Simulation summary

We ran r2SCAN meta-GGA on Al2Cu15La2 (R-3m, rhombohedral) and found that its interband ε2 (0.5 eV) is 139, its interband ε2 (0.75 eV) is 85, its interband ε2 (1 eV) is 50, its interband ε2 (1.25 eV) is 30, its interband ε2 (1.5 eV) is 21 and its interband ε2 (2 eV) is 12. We ran HSE06 hybrid DFT on In3SbTe2 (Immm, orthorhombic) and found that its computed band gap with spin-orbit coupling is 0.00 eV. We ran r2SCAN meta-GGA on Au2Cu3Ti (Cmcm, orthorhombic) and found that its largest atomic moment is 0.69 μB, its magnetisation is 0.00 T, its size of the spin polarisation at Fermi level is 0.00 % and its lead of parallel spins over the best other order is -18 meV per magnetic atom. We ran r2SCAN meta-GGA on Pt3CaP2F2 (C2/m, monoclinic) and found that its density is 8.73 g/cm³, its energy above competing phases is 180 meV/atom, its cohesive energy is 5.21 eV/atom and its states at Fermi level is 0.29 per eV per atom. When NaSi3As3 (Cmc21, orthorhombic) is calculated with r2SCAN+rVV10, the bulk modulus is 38 GPa. When K2NaInP2 (Ibam) is calculated with r2SCAN+rVV10, the density is 2.87 g/cm³, the energy above competing phases is 5 meV/atom and the cohesive energy is 2.71 eV/atom. As measured, K2NaInP2 (phase not stated) has a density of 2.813 g/cm³ (orthorhombic, X-ray density). We ran r2SCAN meta-GGA on TiCu2K2S4 (P42/mcm, tetragonal) and found that its formation energy is -1.24 eV per atom. When GaRbBr3 (C2/m, monoclinic) is calculated with r2SCAN meta-GGA, the computed band gap is 3.51 eV. We ran r2SCAN meta-GGA on Al2Ag9Ca3 (Immm, orthorhombic) and found that its electrons per atom (filled shells, Ag 4d) is 9.9, its band centre from the Fermi level (filled shells, Ag 4d) is -5.05 eV, its electrons per atom (filled shells, Al 3p) is 2.8 and its band centre from the Fermi level (filled shells, Al 3p) is -2.75 eV. When CaY2O4 (Fd-3m) is calculated with r2SCAN meta-GGA, the energy above hull is 57 meV/atom, the cohesive energy is 6.73 eV/atom and the density is 4.23 g/cm³. We ran r2SCAN meta-GGA on InCu2Sr (R-3m, rhombohedral) and found that its interband ε2 (3 eV) is 4.0 and its interband ε2 (5 eV) is 4.0. When RuNdAsO (P4/nmm, tetragonal) is calculated with r2SCAN meta-GGA, the permittivity at 633 nm (ε1) is 15 and the permittivity at 633 nm (ε2) is 15. When mobile holes (h⁺) in half-Heusler PdScSb is calculated with HSE06 + spin-orbit coupling, the Seebeck coefficient at 600 K (doping 1e+18 per cm³) is 180 μV/K, the Seebeck coefficient at 600 K (doping 1e+19 per cm³) is 300 μV/K, the Seebeck coefficient at 600 K (doping 1e+20 per cm³) is 147 μV/K and the Seebeck coefficient at 600 K (doping 1e+21 per cm³) is 52 μV/K. When alpha-PbO2-type SnO2 is calculated with r2SCAN meta-GGA, the elastic constant (C11) is 274 GPa, the elastic constant (C12) is 165 GPa, the elastic constant (C13) is 162 GPa, the elastic constant (C22) is 297 GPa, the elastic constant (C23) is 120 GPa and the elastic constant (C33) is 339 GPa. We ran HSE06 hybrid DFT on VO5P (C2/c, monoclinic) and found that its computed band gap is 2.36 eV. We ran r2SCAN meta-GGA on AlMg5Sc6 (Cmmm, orthorhombic) and found that its interband ε2 (0.5 eV) is 25, its interband ε2 (0.75 eV) is 25, its interband ε2 (1 eV) is 20, its interband ε2 (1.25 eV) is 21, its interband ε2 (1.5 eV) is 25 and its interband ε2 (2 eV) is 18. We ran r2SCAN+rVV10 on RuB2 (001) (Pmmn)/Cu3AsS4 (010) (Pmn21) (remark: this method failed a lab check: work of separation) and found that its work of separation is 2.31 J/m². When V4O7F5 (P1, triclinic) is calculated with r2SCAN+U, the isochoric specific heat at 298 K is 0.725 J/(g K). When MgK2GeSe4 (I-42m, tetragonal) is calculated with r2SCAN+rVV10, the energy above hull is 0.0 meV/atom, the cohesive energy is 3.46 eV/atom and the density is 3.86 g/cm³. We ran r2SCAN + spin-orbit coupling on MgAg2O4 (I41/a, tetragonal) (remark: The undoped crystal's own electrons and holes change the coefficient by 10 μV/K or more up to 10¹⁸ per cm³ at 900 K, and the second set's often at heavier doping and lower temperature too. Those values hang on the gap, and on giving electrons and holes the same relaxation time. r2SCAN usually makes a gap too narrow; The holes are so heavy that they may hop rather than move in bands, which the calculation assumes) and found that its undoped conductivity over relaxation time (900 K) is 0.0038 ×10¹⁸ per Ω m s. When Rb8O3I2 (C2/m, monoclinic) is calculated with r2SCAN+rVV10, the field gradient Vzz (I) is -2.49 ×10²¹ V/m², the field gradient's asymmetry (I) is 0.54, the quadrupole coupling size (I) is 41.4 MHz and the highest NQR line (I) is 11.8 MHz. When Ag16Ca6N(1 0 0) surface (Im-3m, cubic) (half a layer of Ag termination above Ca2Ag4 and, on the other side, half a layer of Ag termination above Ca4Ag4N) is calculated with r2SCAN meta-GGA, the mean surface energy is 0.86 J/m² and the mean tensile surface stress averaged over directions is 0.8 N/m. When Cu2AsSe2S (Cmc21, orthorhombic) is calculated with r2SCAN meta-GGA (remark: metallic, and in good metals electrons carry most of the heat), the bulk over shear modulus is 3.77, the longitudinal sound speed is 3.77 km/s, the transverse sound speed is 1.67 km/s, the mean sound speed is 1.88 km/s, the Debye temperature is 200 K and the minimum lattice thermal conductivity is 0.50 W/(m K). When ZnBa2S3(0 1 2) surface (Pnma, orthorhombic) is calculated with r2SCAN meta-GGA, the surface energy is 0.47 J/m². When In2Rh4Ba3 (C2/m, monoclinic) is calculated with r2SCAN meta-GGA, the reflectance (450 nm) is 53 %, the reflectance (550 nm) is 50 %, the reflectance (633 nm) is 50 % and the reflectance (650 nm) is 51 %. We ran r2SCAN meta-GGA on Pt6TiSc5 (Immm, orthorhombic) and found that its formation energy is -1.22 eV per atom. When Cu2CdO4 (I41/amd) is calculated with B3LYP+SOC, the computed smallest direct gap is 2.951 eV. We ran r2SCAN meta-GGA on AuPt3LaB (P6/mmm, hexagonal) and found that its field gradient's asymmetry (B) is 0.00. We ran r2SCAN meta-GGA on AlRuMnZr3O (F-43m, cubic) and found that its largest atomic moment is 3.36 μB, its magnetisation is 0.00 T, its size of the spin polarisation at Fermi level is 0.00 % and its lead of parallel spins over the best other order is -51 meV per magnetic atom. When ordered Sr0.5Ca0.5Cu5 (Pmmm, orthorhombic) is calculated with r2SCAN meta-GGA, the states at the Fermi level is 0.39 per eV per atom. When TiHf2GeC4 (P3m1, trigonal) is calculated with DFT (PBEsol) (remark: doubtful), the static dielectric constant is 20.9. We ran HSE06 hybrid DFT on a nearest-neighbor La_Hf–Mg_Hf pair in HfO2 (Pca21, orthorhombic) and found that its binding energy (positive if they attract) (Fermi level at mid-gap) is -0.20 eV and its binding energy (positive if they attract) (Fermi level at the conduction band's bottom) is -0.20 eV.